Simulation summary

r2SCAN meta-GGA predicts that Ti2VCuN [P4/mmm] has a σ$_{abs}$/V for a small spherical nanoparticle in water at λ = 400–700 nm of 14 μm²/μm³ and a σ$_{abs}$/V for a small spherical nanoparticle in water at λ = 700–1350 nm of 4.0 μm²/μm³.

r2SCAN meta-GGA predicts that LaScAl [P4/nmm] has a σ$_{abs}$/V for a small spherical nanoparticle in water at λ = 400–700 nm of 18 μm²/μm³ and a σ$_{abs}$/V for a small spherical nanoparticle in water at λ = 700–1350 nm of 5.0 μm²/μm³.

r2SCAN meta-GGA predicts that Nd$_{2}$Re$_{3}$Si$_{5}$ [P4/mnc] has a σ$_{abs}$/V for a small spherical nanoparticle in water at λ = 400–700 nm of 11 μm²/μm³ and a σ$_{abs}$/V for a small spherical nanoparticle in water at λ = 700–1350 nm of 5.1 μm²/μm³.

r2SCAN meta-GGA predicts that MoIr$_{2}$Zn$_{2}$ [Cmmm] has a σ$_{abs}$/V for a small spherical nanoparticle in water at λ = 400–700 nm of 10 μm²/μm³ and a σ$_{abs}$/V for a small spherical nanoparticle in water at λ = 700–1350 nm of 4.0 μm²/μm³.

r²SCAN+rVV10 gives HfPSe [P4/nmm] a σ$_{abs}$/V for a small spherical nanoparticle in water at λ = 400–700 nm of 11 μm²/μm³ and a σ$_{abs}$/V for a small spherical nanoparticle in water at λ = 700–1350 nm of 8.6 μm²/μm³.

r2SCAN meta-GGA predicts that ZrCu$_{4}$Al$_{8}$ [I4/mmm] has a σ$_{abs}$/V for a small spherical nanoparticle in water at λ = 400–700 nm of 9.7 μm²/μm³ and a σ$_{abs}$/V for a small spherical nanoparticle in water at λ = 700–1350 nm of 3.7 μm²/μm³.

r2SCAN meta-GGA predicts that Sc6AlSn2 [P-62m] has a σ$_{abs}$/V for a small spherical nanoparticle in water at λ = 400–700 nm of 18 μm²/μm³ and a σ$_{abs}$/V for a small spherical nanoparticle in water at λ = 700–1350 nm of 4.2 μm²/μm³.

r2SCAN meta-GGA predicts that Mn$_{2}$Pd$_{6}$B [Fm$\bar{3}$m] has a σ$_{abs}$/V for a small spherical nanoparticle in water at λ = 400–700 nm of 16 μm²/μm³ and a σ$_{abs}$/V for a small spherical nanoparticle in water at λ = 700–1350 nm of 4.4 μm²/μm³.

r2SCAN meta-GGA predicts that Lu$_{2}$MgGe$_{2}$ [P4/mbm] has a σ$_{abs}$/V for a small spherical nanoparticle in water at λ = 400–700 nm of 11 μm²/μm³ and a σ$_{abs}$/V for a small spherical nanoparticle in water at λ = 700–1350 nm of 5.2 μm²/μm³.

r2SCAN meta-GGA predicts that SrRuGe3 [I4mm] has a σ$_{abs}$/V for a small spherical nanoparticle in water at λ = 400–700 nm of 20 μm²/μm³ and a σ$_{abs}$/V for a small spherical nanoparticle in water at λ = 700–1350 nm of 4.4 μm²/μm³.

r2SCAN meta-GGA gives ZrIrZn [Cmcm] a σ$_{abs}$/V for a small spherical nanoparticle in water at λ = 400–700 nm of 14 μm²/μm³ and a σ$_{abs}$/V for a small spherical nanoparticle in water at λ = 700–1350 nm of 6.7 μm²/μm³.

r2SCAN meta-GGA predicts that ZrSe [Pnma] has a σ$_{abs}$/V for a small spherical nanoparticle in water at λ = 400–700 nm of 16 μm²/μm³ and a σ$_{abs}$/V for a small spherical nanoparticle in water at λ = 700–1350 nm of 5.4 μm²/μm³.

r2SCAN meta-GGA gives CuAuSn [I4/mmm] a σ$_{abs}$/V for a small spherical nanoparticle in water at λ = 400–700 nm of 14 μm²/μm³ and a σ$_{abs}$/V for a small spherical nanoparticle in water at λ = 700–1350 nm of 2.1 μm²/μm³.

r2SCAN meta-GGA gives Pt4AlSi [P4/mmm] a σ$_{abs}$/V for a small spherical nanoparticle in water at λ = 400–700 nm of 17 μm²/μm³ and a σ$_{abs}$/V for a small spherical nanoparticle in water at λ = 700–1350 nm of 4.3 μm²/μm³.

r2SCAN meta-GGA gives MoCrRh6 [P4/mmm] a σ$_{abs}$/V for a small spherical nanoparticle in water at λ = 400–700 nm of 6.8 μm²/μm³ and a σ$_{abs}$/V for a small spherical nanoparticle in water at λ = 700–1350 nm of 2.4 μm²/μm³.

r2SCAN meta-GGA predicts that La5In3O [I4/mcm] has a σ$_{abs}$/V for a small spherical nanoparticle in water at λ = 400–700 nm of 26 μm²/μm³ and a σ$_{abs}$/V for a small spherical nanoparticle in water at λ = 700–1350 nm of 6.2 μm²/μm³.

r2SCAN meta-GGA gives Sc6O5N [C2/m] a σ$_{abs}$/V for a small spherical nanoparticle in water at λ = 400–700 nm of 88 μm²/μm³ and a σ$_{abs}$/V for a small spherical nanoparticle in water at λ = 700–1350 nm of 1.9 μm²/μm³.

r2SCAN meta-GGA predicts that TaMoB3 [Cmcm] has a σ$_{abs}$/V for a small spherical nanoparticle in water at λ = 400–700 nm of 15 μm²/μm³ and a σ$_{abs}$/V for a small spherical nanoparticle in water at λ = 700–1350 nm of 3.0 μm²/μm³.

r2SCAN meta-GGA predicts that CaLa2Pd3 [P4/mmm] has a σ$_{abs}$/V for a small spherical nanoparticle in water at λ = 400–700 nm of 23 μm²/μm³ and a σ$_{abs}$/V for a small spherical nanoparticle in water at λ = 700–1350 nm of 7.8 μm²/μm³.

r2SCAN meta-GGA gives Ba2Ir3CuSn4 [P-4m2] a σ$_{abs}$/V for a small spherical nanoparticle in water at λ = 400–700 nm of 26 μm²/μm³ and a σ$_{abs}$/V for a small spherical nanoparticle in water at λ = 700–1350 nm of 6.7 μm²/μm³.

r2SCAN meta-GGA predicts that Ta$_{3}$Mn [Immm] has a σ$_{abs}$/V for a small spherical nanoparticle in water at λ = 400–700 nm of 11 μm²/μm³ and a σ$_{abs}$/V for a small spherical nanoparticle in water at λ = 700–1350 nm of 3.5 μm²/μm³.

r2SCAN meta-GGA gives Sc$_{3}$MoAl$_{8}$ [R3m] a σ$_{abs}$/V for a small spherical nanoparticle in water at λ = 400–700 nm of 12 μm²/μm³ and a σ$_{abs}$/V for a small spherical nanoparticle in water at λ = 700–1350 nm of 3.5 μm²/μm³.

r2SCAN meta-GGA predicts that V3Ir7 [C2/m] has a σ$_{abs}$/V for a small spherical nanoparticle in water at λ = 400–700 nm of 6.4 μm²/μm³ and a σ$_{abs}$/V for a small spherical nanoparticle in water at λ = 700–1350 nm of 2.4 μm²/μm³.

r2SCAN meta-GGA gives Co$_{3}$PtAl$_{4}$ [P4/mmm] a σ$_{abs}$/V for a small spherical nanoparticle in water at λ = 400–700 nm of 19 μm²/μm³ and a σ$_{abs}$/V for a small spherical nanoparticle in water at λ = 700–1350 nm of 7.8 μm²/μm³.